Computed values

| crystal | functional | remark | vibrational entropy at 300 K [k_B per atom] | phonon zero-point energy [meV atom⁻¹] |
|---|---|---|---|---|
| a-As28Sb36Se36 (at.%) | r2SCAN+rVV10 | a learned potential made the glass | 5.24 | 23.0 |